At the r2SCAN meta-GGA level, InRhIrTa (I-4m2, #119) (remark: doubtful) shows a Drude plasma energy (in the basal plane) of 1.376 eV.